Calculated properties

BiGaTe (bismuth gallium telluride) in Cm; r²SCAN and r²SCAN+rVV10 (remark: signs depend on the cell's orientation); r11 (ionic) 3.53 pm/V; r31 (ionic) 1.46 pm/V; r13 (ionic) 1.20 pm/V; r62 (ionic) 0.19 pm/V; r51 (ionic) 0.77 pm/V; r23 (ionic) 0.36 pm/V
AlSiAsS in P3m1; r²SCAN and r²SCAN+rVV10 (remark: signs depend on the cell's orientation); r33 (ionic) -0.40 pm/V; r51 (ionic) -0.15 pm/V; r22 (ionic) 0.00 pm/V; r13 (ionic) -0.11 pm/V
SnP₂Se₃S₃ in R3; r²SCAN and r²SCAN+rVV10 (remark: signs depend on the cell's orientation); r33 (ionic) -0.17 pm/V; r22 (ionic) 0.02 pm/V; r11 (ionic) 0.39 pm/V; r13 (ionic) 0.58 pm/V; r51 (ionic) 0.48 pm/V; r41 (ionic) 0.12 pm/V
Ca₂LaVN₄ (calcium lanthanum vanadium nitride) in Pmn2₁; DFT-r2SCAN (remark: signs depend on the cell's orientation); r33 (ionic) -4.69 pm/V; r23 (ionic) 1.25 pm/V; r13 (ionic) 0.96 pm/V; r51 (ionic) 0.27 pm/V; r42 (ionic) 0.07 pm/V
La3AgGeS7 in P63; DFT-r2SCAN (remark: signs depend on the cell's orientation); r51 (ionic) -0.02 pm/V; r33 (ionic) -0.63 pm/V; r13 (ionic) 0.31 pm/V; r41 (ionic) 0.13 pm/V
In₂TeO₆ in P321; DFT-r2SCAN (remark: signs depend on the cell's orientation); r41 (ionic) -0.45 pm/V; r11 (ionic) 0.07 pm/V
AgInGeS₄ in I4̄; r²SCAN and r²SCAN+rVV10 (remark: signs depend on the cell's orientation); r41 (ionic) 2.69 pm/V; r63 (ionic) 1.03 pm/V; r51 (ionic) 0.18 pm/V; r13 (ionic) 0.34 pm/V
ZnH₄C₄O₄ in C2; DFT-r2SCAN (remark: signs depend on the cell's orientation); r41 (ionic) -1.92 pm/V; r43 (ionic) 0.81 pm/V; r22 (ionic) 0.89 pm/V; r32 (ionic) 0.42 pm/V; r63 (ionic) -0.44 pm/V; r12 (ionic) 0.06 pm/V
CdZn₃Te₄ (cadmium zinc telluride) in P4̄3m; r²SCAN and r²SCAN+rVV10 (remark: signs depend on the cell's orientation); r41 (ionic) -0.30 pm/V
luzonite-type Ga₃AlAs₄; DFT-r2SCAN (remark: signs depend on the cell's orientation); r41 (ionic) 0.83 pm/V
I-Cu₂WS₄ in I4̄2m; r²SCAN and r²SCAN+rVV10 (remark: signs depend on the cell's orientation); r41 (ionic) 0.19 pm/V; r63 (ionic) 0.24 pm/V
Mg₃Se₂S in Cc; r²SCAN and r²SCAN+rVV10 (remark: signs depend on the cell's orientation); r21 (ionic) -0.56 pm/V; r33 (ionic) -0.77 pm/V; r62 (ionic) -0.55 pm/V; r11 (ionic) 0.54 pm/V; r13 (ionic) 0.39 pm/V; r23 (ionic) 0.39 pm/V